Computed values

PBE+D3 run on ordered Ga0.5Al0.5As (space group R3m, rhombohedral) finished: unit cell volume (hexagonal axes) = 559.5 Å³, number of atoms in the cell = 24
LDA run on CaOS (space group Imm2, orthorhombic) finished: unit cell volume = 102.1 Å³, number of atoms in the cell = 6, volume per atom = 17.01 Å³
HSE06 run on Hg3Zn5S6Te2 (space group P3m1) finished: unit cell volume = 389.5 Å³, number of formula units Z = 1
GFN1-xTB (tight binding) run on AlAs4B4N (space group R3m, rhombohedral) finished: unit cell volume (hexagonal axes, 30 atoms) = 383.3 Å³
r2SCANh run on barium titanium trisulfide (BaTiS3) (space group Cc, monoclinic) finished: unit cell volume (20 atoms) = 473.2 Å³
r2SCAN run on HfZn5 (space group P-62m) finished: unit cell volume = 91.02 Å³, number of formula units Z = 1, volume per atom = 15.17 Å³
SevenNet-0 (machine-learned potential) run on Br3Co2I (space group P-6m2, hexagonal) finished: unit cell volume = 169.7 Å³, number of formula units Z = 1
PBEsol+U run on NiO3Pr (space group R-3c, rhombohedral) (remark: doubtful: the run may have ended in a false, metastable or unconverged electronic or spin state) finished: unit cell volume (hexagonal axes, 30 atoms) = 335.4 Å³
r2SCAN+SOC run on BGaIn2P2Sb2 (space group Pmm2, orthorhombic) finished: unit cell volume = 194.7 Å³, number of formula units Z = 1
PET-OMAD-S (machine-learned potential) run on hexagonal close-packed elemental potassium finished: unit cell volume = 142.0 Å³, number of atoms in the cell = 2
SG4 run on Ti5NbC3 (space group P31m) finished: unit cell volume (Z = 1) = 117.0 Å³, volume per atom = 13.00 Å³
PET-OMat-S (machine-learned potential) run on CoPdSi2 (space group P21, monoclinic) finished: unit cell volume = 100.7 Å³, number of atoms in the cell = 8, volume per atom = 12.58 Å³
r2SCAN run on Al8LuMn4 (space group I4/mmm, tetragonal) finished: unit cell volume (26 atoms) = 395.5 Å³
r2SCAN+D3(BJ) run on GeTe4Zr (space group Cmc21, orthorhombic) finished: unit cell volume (Z = 4) = 715.8 Å³
r2SCAN+rVV10 run on rock-salt manganous oxide (space group Fm-3m, cubic) finished: unit cell volume (8 atoms) = 85.12 Å³, volume per atom = 10.64 Å³
r2SCAN0 run on santarosaite (copper(II) metaborate) finished: unit cell volume (Z = 12) = 730.8 Å³
EAM (force field) run on Cu2Ni7 (space group P-31m, trigonal) finished: unit cell volume (Z = 1) = 100.9 Å³, volume per atom = 11.21 Å³
MACE-MPA-0 (machine-learned potential) run on MoNbO8TiV (space group Cm, monoclinic) finished: unit cell volume (24 atoms) = 323.1 Å³, volume per atom = 13.46 Å³
r2SCAN+SOC run on BaGePtZn2 (space group I4mm, tetragonal) finished: unit cell volume = 211.4 Å³, number of atoms in the cell = 10, volume per atom = 21.14 Å³
PBE+U run on Cr2O7V2 (space group Ima2, orthorhombic) finished: unit cell volume = 487.5 Å³, number of formula units Z = 4, volume per atom = 11.08 Å³
optB88-vdW run on sodium fluoride (NaF) (space group F-43m, cubic) finished: unit cell volume (8 atoms) = 135.6 Å³
HSE06 run on Y3CuAl3Sn2 (space group P-62m) finished: unit cell volume (Z = 1) = 196.7 Å³, volume per atom = 21.86 Å³
r2SCAN+rVV10 run on bismuth zinc oxyborate (Bi2ZnB2O7) (space group Pba2, orthorhombic) finished: unit cell volume = 576.5 Å³, number of atoms in the cell = 48, volume per atom = 12.01 Å³
SevenNet-0 (machine-learned potential) run on Sc3Ni6ZnIn2 (space group Immm) finished: unit cell volume (24 atoms) = 358.0 Å³
r2SCANh run on Cs2CuNbTe4 (space group Fddd, orthorhombic) finished: unit cell volume = 2605 Å³, number of atoms in the cell = 64
PBE run on Al2BiLuO6 (space group P4/mmm, tetragonal) finished: unit cell volume (Z = 1) = 103.9 Å³
r2SCAN run on Ca3O2 (space group P4/nmm, tetragonal) finished: unit cell volume = 1485 Å³, number of atoms in the cell = 80
PBEsol run on CaO6PbTi2 (space group Pmm2, orthorhombic) finished: unit cell volume = 126.3 Å³, number of formula units Z = 1, volume per atom = 12.63 Å³
HSEsol run on rubidium tetrafluoroaurate(III) (RbAuF4) (space group I4/mcm, tetragonal) finished: unit cell volume = 451.4 Å³, number of formula units Z = 4
SG4 run on SiSn (space group P4122) finished: unit cell volume = 211.7 Å³, number of formula units Z = 4
PET-OMAD-S (machine-learned potential) run on CNb2Pb (space group P63/mmc, hexagonal) finished: unit cell volume (8 atoms) = 129.9 Å³
HSE06 run on MoSi2 (space group P4/mmm) finished: unit cell volume (Z = 1) = 46.71 Å³, volume per atom = 15.57 Å³